{"formula": "MgZn2Te3", "sg": "Cmc21", "xc": "r2SCAN meta-GGA", "unit cell volume [Å³]": 726.2, "number of formula units Z": 4}
{"formula": "HgGe2Sn2Te5", "sg": "No. 44", "xc": "PET-OMAD-S (machine-learned potential)", "volume of the conventional unit cell [Å³]": 560.4, "number of formula units Z": 2}
{"formula": "Gd2O2Se", "sg": "No. 164", "xc": "HSE06 hybrid DFT", "volume of the unit cell [Å³]": 90.21, "number of formula units Z": 1}
{"formula": "Ni2Fe3", "sg": "No. 12", "xc": "DFT (PBEsol)", "unit cell volume (Z = 2) [Å³]": 109.0}